compound	space group	functional	remark	magnetic moment [μB per atom]
trigonal W₂V₂SSe₇	No. 156	rVV10	-	0.15
LaMnO3	Imma	DFT-HSE06	-	0.80
orthorhombic DyNiB₄	No. 55	DFT-r2SCAN	4f moments left out	0.00
RbCd3(CO3)4	R32	DFT-r2SCAN	-	0.05